crystal, space group, system, expt., theory, remark, result
Cl2 I1 Na1, #194, -, -, r²SCAN+D3(BJ), -, static permittivity 6.8
TiVN2, R-3m, -, -, DFT-r2SCAN, -, volume 9.1 Å³/atom
YScGeSe, R3m, -, -, DFT-r2SCAN, -, permittivity at 633 nm (ε1) 4.8; permittivity at 633 nm (ε2) 12
intermetallic Sc4Co3In16, #123, -, -, DFT-r2SCAN, -, net moment 0.00 μB/atom
Cs2 F5 Gd1 H1 Na1, #38, site: Gd1, -, "r²SCAN+U ΔSCF, scaled to measurement", -, energy of Ce³⁺'s lowest 4f-5d absorption 2.60 eV; energy of Ce³⁺'s 5d-4f emission 2.28 eV
F-43m CdTe(100) on Fm-3m BaSe(100), -, -, -, r²SCAN+rVV10, -, work of separation 0.564 J/m²; shortest distance across 2.71 Å; interface dipole 1.41 eV
tetragonal Zr3Te(110) on a rhombohedral Sr2NBr(10-14) substrate, -, -, -, r²SCAN+rVV10 with HSE06 band edges, this method failed a lab check: a barrier's change between two metals on one substrate, electron barrier 0.53 eV; hole barrier 2.35 eV
Zr2RhAs (zirconium rhodium arsenide), #11, -, -, DFT-r2SCAN, -, interband ε2 (3 eV) 15; interband ε2 (5 eV) 11
intermetallic Au4Mg3, #71, with the lattice vectors of Au4Ag3, -, DFT-HSE06, -, density of states within about 0.2 eV of the Fermi level 0.232 states/eV per atom
intermetallic Fe5Ga3 (221) surface, #65, -, -, DFT-r2SCAN, "on (221), next to Fe", energy of N2's fragments side by side in r2SCAN -0.51 eV
Ba2MnSe4 (barium manganese selenide), #69, -, -, DFT-HSE06, not the ground state, computed band gap 0.00 eV
Li25CaBi9, P63/mcm, -, -, DFT-HSE06, -, computed band gap 0.74 eV
K1 Ni1 P1 S4, #136, -, -, r²SCAN+rVV10, -, energy of formation -0.71 eV/atom
VSbO4, I41/amd, -, VSbO4 (P42/mnm): density 5980 kg/m³, r²SCAN+rVV10, -, density 4.90 g/cm³; energy above competing phases 124 meV/atom; cohesive energy 5.21 eV/atom
ZrPd2Bi, P4/mmm, -, -, DFT-r2SCAN, -, states at the Fermi level 0.34 per eV per atom
CrZrNbO6 (chromium zirconium niobium oxide), #102, -, -, r²SCAN+U, -, bulk modulus 219 GPa
S1 Te1 Ti1, #187, -, -, rVV10, -, volume 23.4 Å³/atom
C10H10BaO8S2, #15, -, -, r²SCAN+rVV10, -, field gradient Vzz (Ba) 4.83 ×10²¹ V/m²; field gradient's asymmetry (Ba) 0.34; quadrupole coupling size (Ba) 27.6 MHz; highest NQR line (Ba) 14.0 MHz; field gradient Vzz (S) -1.49 ×10²¹ V/m²; field gradient's asymmetry (S) 0.55
Bi2Sn2Te5 (bismuth tin telluride), #164, -, -, HSE06+SOC, -, undoped Seebeck coefficient with scattering by density of states (600 K) -52 μV/K; undoped Seebeck coefficient with scattering by density of states (900 K) -56 μV/K
intermetallic WCo (11-20) surface, #166, 8.0 Å slab, -, DFT-r2SCAN, -, density of states within about 0.2 eV of the Fermi level 0.927 states/eV per atom; spin polarisation near the Fermi level -19.06 %; largest spin moment on one atom 1.685 μB
a-GaSe (atomic ratio Ga:Se = 13:87), -, -, -, r²SCAN+rVV10, a learned potential made the glass, density 4.384 g/cm³; Young's modulus 16.342 GPa; mean coordination 2.362; mean bond length 2.388 Å; formation energy -0.123 eV/atom
YIr2Si (yttrium iridium silicide), #141, -, -, DFT-r2SCAN, -, interband ε2 (3 eV) 15; interband ε2 (5 eV) 8.2
Ag2 B1 Ba1 S4, #121, -, -, DFT-r2SCAN, -, elastic constant (C11) 109 GPa; elastic constant (C12) 63.3 GPa; elastic constant (C13) 43.9 GPa; elastic constant (C33) 71.9 GPa; elastic constant (C44) 23.0 GPa
TiCoRhCu, Pmmm, -, -, DFT-r2SCAN, -, log moment slope with log volume 2.11; hydrostatic bulk modulus 191 GPa
GdxBi1−xVO4 (x = 0.625), #141, random-alloy phase, -, DFT-r2SCAN, -, energy of formation -2.82 eV/atom
Co1 S3 Sb1, #62, -, -, r²SCAN shifted to the HSE06 gap, -, computed onset above band gap 0.76 eV; onset of direct absorption at 10 per μm 2.00 eV; direct absorption at 589 nm 23 per μm; efficiency of an ideal solar cell 0.5 μm thick by direct absorption 13.9 %
RbCuAm2S4, Cmcm, -, -, DFT-r2SCAN, -, states at the Fermi level 0.61 per eV per atom
CoSiO3 orthopyroxene, -, -, -, r²SCAN+U, -, nearest neighbours (Si–O) 1.60 Å; nearest neighbours (Co–O) 2.00 Å
O4 S1 Zn1, #63, -, -, DFT-HSE06, -, computed least direct gap 6.30 eV; computed band gap with spin-orbit coupling 5.89 eV
Mo6 S4 Se4 Y1, #1, -, -, DFT-r2SCAN, -, elastic constant (C11) 157 GPa; elastic constant (C12) 44.3 GPa; elastic constant (C13) 51.1 GPa; elastic constant (C22) 147 GPa; elastic constant (C23) 51.2 GPa; elastic constant (C33) 146 GPa
Ga4SnO8 (gallium tin oxide), #12, -, -, DFT-HSE06, -, computed band gap 4.06 eV
intermetallic Li3Pt2In3, #160, -, -, DFT-r2SCAN, -, interband ε2 (0.5 eV) 71; interband ε2 (0.75 eV) 53; interband ε2 (1 eV) 27; interband ε2 (1.25 eV) 12; interband ε2 (1.5 eV) 7.2; interband ε2 (2 eV) 3.4